Compound & Symmetry & Theory & Remark & Result & experiment \\
\hline
C8H16N6S2 & C2/c, #15 & r²SCAN+rVV10 & - & E_above_hull 187 meV/atom; E_coh 4.26 eV per atom; density 1.48 g/cm3 & - \\
C11H7BF9N3 & P21, #4 & r²SCAN+rVV10 & - & E_above_hull 293 meV/atom; E_coh 5.01 eV per atom; density 1.90 g/cm3 & - \\
Cu6NbTaTe8 & P-4m2, #115 & r²SCAN+rVV10 & - & E_above_hull 0.0 meV/atom; E_coh 4.06 eV per atom; density 6.77 g/cm3; E_form (SOC) -0.306 eV per atom & - \\
AcK2ScTe4 & P2/m, #10 & r²SCAN+rVV10 & - & E_above_hull 48 meV/atom; E_coh 4.06 eV per atom; density 4.88 g/cm3; E_form (SOC) -1.567 eV per atom & - \\
NaBaLaCl6 & P-31c & r²SCAN+rVV10 & - & E_above_hull 106 meV/atom; E_coh 4.38 eV per atom; density 2.94 g/cm3 & - \\
CsFe2As2 & I4/mmm & r2SCAN & - & E_above_hull 0.0 meV/atom; E_coh 3.56 eV per atom; density 5.39 g/cm3 & - \\
La3O14PrZr4 & R-3m, #166 & r2SCAN & 4f levels left out & E_above_hull 0.0 meV/atom; density 6.04 g/cm3 & - \\
AcCsGeO4 & P21/m, #11 & r2SCAN & - & E_above_hull 34 meV/atom; E_coh 5.34 eV per atom; density 5.72 g/cm3; E_form (SOC) -2.558 eV per atom & - \\
Cl8Co2CsRb & P-1, #2 & r²SCAN+U+rVV10 & - & E_above_hull 82 meV/atom; density 2.81 g/cm3 & - \\
Ac2N6NpPa & P21/c, #14 & r2SCAN & - & E_above_hull 24 meV/atom; E_coh 6.20 eV per atom; density 10.48 g/cm3; E_form (SOC) -1.593 eV per atom & - \\
8-manganese tetraphosphide & - & r2SCAN & - & E_above_hull 0.0 meV/atom; E_coh 3.70 eV per atom; density 4.11 g/cm3 & density 4.09 g/cm³ (monoclinic, eight-layer stacking variant, directly measured density) \\
C28H18N4O2 & P-1, #2 & r²SCAN+rVV10 & - & E_above_hull 307 meV/atom; E_coh 5.38 eV per atom; density 1.38 g/cm3 & - \\
C12H14AgF6N6P & C2/c, #15 & r²SCAN+rVV10 & - & E_above_hull 222 meV/atom; E_coh 4.68 eV per atom; density 2.21 g/cm3 & - \\
F6KLiTc & P-31c, #163 & r2SCAN & - & E_above_hull 17 meV/atom; E_coh 4.39 eV per atom; density 3.10 g/cm3 & - \\
K2PdSeTe & Imm2, #44 & r²SCAN+rVV10 & - & E_above_hull 14 meV/atom; E_coh 3.28 eV per atom; density 4.45 g/cm3; E_form (SOC) -0.971 eV per atom & - \\
LaRb3S6Y2 & C2/m, #12 & r²SCAN+rVV10 & - & E_above_hull 7 meV/atom; E_coh 5.00 eV per atom; density 3.77 g/cm3 & - \\
NbO2F (niobium dioxyfluoride) & Imma, #74 & r2SCAN & - & E_above_hull 78 meV/atom; E_coh 6.27 eV per atom; density 3.92 g/cm3 & NbO2F (Pm-3m): density 4 g/cm³ \\
As4Ba3In2 & C2/c, #15 & r²SCAN+rVV10 & - & E_above_hull 0.0 meV/atom; E_coh 3.77 eV per atom; density 5.42 g/cm3 & - \\
F6GeZn2 & P-31m, #162 & r2SCAN & - & E_above_hull 108 meV/atom; E_coh 3.71 eV per atom; density 4.58 g/cm3 & - \\
CrIrO6Sr & P312, #149 & r2SCAN & - & E_above_hull 193 meV/atom; E_coh 5.10 eV per atom; density 5.90 g/cm3; E_form (SOC) -1.835 eV per atom & - \\
Bi2NiO6Ti & P21/c, #14 & r²SCAN+U & - & E_above_hull 37 meV/atom; density 8.59 g/cm3; E_form (SOC) -1.809 eV per atom & - \\
C13H23BrO & P21, #4 & r²SCAN+rVV10 & - & E_above_hull 73 meV/atom; E_coh 4.37 eV per atom; density 1.49 g/cm3 & - \\
H2BOF3 & P21/c & r²SCAN+rVV10 & - & E_above_hull 0.0 meV/atom; E_coh 4.63 eV per atom; density 2.21 g/cm3 & - \\
AlPS4 & I222 & r²SCAN+rVV10 & - & E_above_hull 10 meV/atom; E_coh 3.94 eV per atom; density 2.11 g/cm3 & - \\
F5Na4Tl & C2/m, #12 & r2SCAN & - & E_above_hull 61 meV/atom; E_coh 3.75 eV per atom; density 4.58 g/cm3; E_form (SOC) -2.659 eV per atom & - \\
ClTe2Tl5 & I4/mcm, #140 & r²SCAN+rVV10 & - & E_above_hull 8 meV/atom; E_coh 2.81 eV per atom; density 8.51 g/cm3; E_form (SOC) -0.487 eV per atom & formation enthalpy -377.1 kJ/mol, or -0.4885 eV/atom (298 K, EMF) \\
Rb2NbNiS4 & Fddd & r²SCAN+rVV10 & - & E_above_hull 27 meV/atom; E_coh 4.42 eV per atom; density 3.44 g/cm3 & - \\
CsMnPuF6 & P312 & r²SCAN+U & - & E_above_hull 129 meV/atom; density 4.59 g/cm3 & - \\
C14H14N2O6Sn & C2/c & r²SCAN+rVV10 & - & E_above_hull 212 meV/atom; E_coh 4.99 eV per atom; density 1.96 g/cm3; E_form (SOC) -0.374 eV per atom & - \\
NbHTeSe & R3m & r²SCAN+rVV10 & - & E_above_hull 6 meV/atom; E_coh 4.29 eV per atom; density 6.66 g/cm3; E_form (SOC) -0.711 eV per atom & - \\
CeCl8CsCu2 & C2/m, #12 & r²SCAN+U & - & E_above_hull 98 meV/atom; density 2.95 g/cm3 & - \\
A-type praseodymium(III) oxide & P-3m1, #164 & r2SCAN & 4f levels left out & E_above_hull 0.0 meV/atom; density 6.85 g/cm3 & density 6.88 g/cm³ (trigonal) \\